Computed values

AgPb2PuO6 in R3 by r²SCAN+U => cell volume (hexagonal axes, 30 atoms) 461.7 Å³
WRu2Co in P4/mmm, No. 123 by r2SCAN meta-GGA => cell volume (4 atoms) 52.80 Å³
CuFeO3 in R-3, No. 148 by r²SCAN+U+rVV10 => cell volume (hexagonal axes, Z = 6) 290.4 Å³, volume per atom 9.680 Å³
RhP4 in Immm, No. 71 by DFT-LDA => cell volume 146.1 Å³, number of formula units Z 2
Sr2MoCdO6 in Fm-3m, No. 225 by DFT (PBEsol) => cell volume (Z = 4) 547.3 Å³
BaYAgTe3 in Cmcm, No. 63 by r2SCAN meta-GGA => cell volume 786.9 Å³, number of atoms in the cell 24, volume per atom 32.79 Å³
Dy4NiZn in F-43m by r2SCAN meta-GGA => cell volume 2297 Å³, number of atoms in the cell 96
Hg3BiClI2 in Pm, No. 6 by PET-MAD-S 1.6 (machine-learned potential) => cell volume (Z = 1) 264.4 Å³, volume per atom 37.77 Å³